First-principles data

## wurtzite CSi
revPBE results
unit-cell volume (Z = 2): 42.76 Å³